First-principles data

Sr5CaSi2O10 (P4cc), (102) surface; r2SCAN meta-GGA; r2SCAN molecular adsorption energy of H₂ -0.19 eV
LiRhCdSn (F-43m), (110) surface; r2SCAN meta-GGA; r2SCAN molecular adsorption energy of H₂ -0.28 eV
Sr-Pd-Al compound SrPdAl₆ (#123), (102)-oriented surface; r2SCAN meta-GGA; r2SCAN molecular adsorption energy of H₂ -0.09 eV